Calculated properties

At the HSE06 level, Fe2Al in I4/mcm, no. 140 shows a volume of the conventional unit cell of 163.0 Å³ and a number of atoms in the cell of 12.